1. ZrGeO$_4$ (zirconium germanate) [I4$_1$/amd]: DFT-PBEsol heat of formation -2.61 eV per atom
2. HgNbS2 [Pmc21]: r2SCAN+rVV10 heat of formation -0.94 eV per atom
3. Li$_2$O$_3$Re [R$\bar{3}$c]: DFT-r2SCAN heat of formation -1.85 eV per atom
4. SbPoCl [P63mc]: HSE06+D3 heat of formation -0.45 eV per atom
5. LuMnNi$_4$ [P6$_3$mc]: DFT-r2SCAN heat of formation -0.34 eV per atom
6. HgMo$_6$S$_8$ [R$\bar{3}$]: DFT-r2SCAN heat of formation -0.74 eV per atom
7. GaHgLiMg [F$\bar{4}$3m]: DFT-r2SCAN heat of formation -0.23 eV per atom
8. MgRh$_2$Ta [Fm$\bar{3}$m]: DFT-PBE heat of formation -0.56 eV per atom
9. C$_2$SiW [P3m1]: optB88-vdW heat of formation 0.20 eV per atom
10. Li$_2$PdPt [R3m]: DFT-r2SCAN heat of formation -0.52 eV per atom
11. Zr5P3Te4 [P-3m1]: r2SCAN+rVV10 heat of formation -1.33 eV per atom
12. Co$_6$F$_{11}$O [Amm2]: r2SCAN+U heat of formation -2.23 eV per atom
13. C$_2$HfSi [R3m]: DFT-PBEsol heat of formation -0.03 eV per atom
14. CHf$_2$N$_2$Nb [P3m1]: DFT-PBE (remark: doubtful: it includes the strain energy of another functional's geometry) heat of formation -1.31 eV per atom
15. BaCaSb [P$\bar{6}$2m]: r2SCAN+rVV10 heat of formation -1.06 eV per atom
16. BeGaGd [P$\bar{6}$m2]: DFT-r2SCAN heat of formation -0.44 eV per atom
17. ClFGd [R3m]: r2SCAN+rVV10 heat of formation -2.99 eV per atom
18. H$_4$PtSr$_2$ [I4/mmm]: DFT-r2SCAN heat of formation -0.70 eV per atom
19. akimotoite (magnesium metasilicate) [R$\bar{3}$]: DFT-HSE06 heat of formation -2.83 eV per atom [lab value: formation enthalpy -1486.6 kJ/mol (ilmenite, 298.15 K)]
20. BaBiLa [I4/mmm]: r2SCAN+rVV10 heat of formation -0.96 eV per atom
21. cerussite (lead carbonate): DFT-PBE heat of formation -1.39 eV per atom [lab value: formation enthalpy -1.449 eV/atom (cerussite, 298.15 K)]
22. AuCsTe$_3$U [Cmcm]: DFT-PBE heat of formation -0.74 eV per atom
23. CO$_2$ (carbon dioxide) [P3$_1$21]: DFT-r2SCAN (remark: doubtful: it includes the strain energy of another functional's geometry) heat of formation -0.84 eV per atom
24. RbReO$_4$ (rubidium perrhenate) [I$\bar{4}$]: DFT-r2SCAN heat of formation -1.97 eV per atom [lab value: RbReO4 (I41/a): formation enthalpy -1102.9 kJ/mol, or -1.9051 eV/atom (298 K)]